{"formula": "Ir5NbMg2B2", "sg": "P4/mbm", "xc": "r2SCAN", "resistivity–mean free path product along the worst axis [×10⁻¹⁶ Ω m²]": 35.2}
{"formula": "Cd2K3F7", "sg": "I4/mmm", "case": "on the lattice of K3Zn2F7", "xc": "HSE06", "strong optical absorption onset E_onset at 10 μm⁻¹ [eV]": 7.959, "589 nm reflectivity [%]": 3.436, "RI at 589 nm": 1.455, "k at 589 nm": 0.000, "RI at 193 nm": 1.558, "k at 193 nm": 0.000}
{"formula": "AuSb2", "sg": "Pnnm", "xc": "r²SCAN+rVV10", "Bader volume averaged over Au sites [Å3]": 24.2, "Bader volume averaged over Sb sites [Å3]": 27.1}
{"formula": "C9H6N12S4Zn4", "sg": "R3m", "xc": "r²SCAN+rVV10", "ΔH_f [eV per atom]": -0.11}
{"formula": "Al3Cu2CoHf3", "sg": "P-62m", "xc": "r2SCAN", "electron occupation of the 3p subshell per aluminum atom": 2.5, "band center ε_3p − E_F of occupied Al states [eV]": -3.09}
{"formula": "AgRb2HCl6", "sg": "P21/c", "xc": "r²SCAN+rVV10", "effective electron mass at 9° to the ab-plane normal [mₑ]": 1.5, "electron effective mass along [010] [mₑ]": 3.6, "conduction-band effective mass at 9° from the a axis [mₑ]": 4.2}
{"formula": "FeNaPO4", "sg": "Pnma", "case": "at 300 K", "xc": "r²SCAN+U", "percentage ratio of third-order to harmonic forces under classical thermal sampling": 14, "four-phonon scattering as a percentage of all scattering of heat-carrying phonons": 17, "coherences' conductivity κ_C as a percentage of total lattice thermal conductivity": 30}
{"formula": "In2Mg3O6", "sg": "R3m", "xc": "LDA", "hole effective mass m_h* harmonically averaged over directions [mₑ]": 2.340}